interface between amorphous Hf₀.₆Ga₀.₄O₁.₈ and 4H-SiC
functional: r²SCAN with hybrid band edges
remark: a learned potential made the glass; this method failed a lab check: barrier for electrons
CBO (Hf₀.₆Ga₀.₄O₁.₈ relative to 4H-SiC): 0.288 eV

Cr on AlGaN2(10-10)
functional: r²SCAN with HSE06 band edges
remark: this method failed its lab check
n-type Schottky barrier: 1.57 eV
p-type Schottky barrier: 2.62 eV

orthorhombic ZrPtGe(001) contact to rhombohedral TlErS₂(0001)
functional: r²SCAN+rVV10 with HSE06 band edges
remark: this method failed a lab check: a barrier's change between two metals on one substrate; 4f levels left out
n-type Schottky barrier: 0.61 eV
p-type Schottky barrier: 1.20 eV

L12 VIr₃(110) contact to tetragonal SnO₂(100)
functional: r²SCAN+rVV10 with HSE06 band edges
remark: this method failed a lab check: a barrier's change between two metals on one substrate
n-type Schottky barrier: -0.18 eV
p-type Schottky barrier: 3.03 eV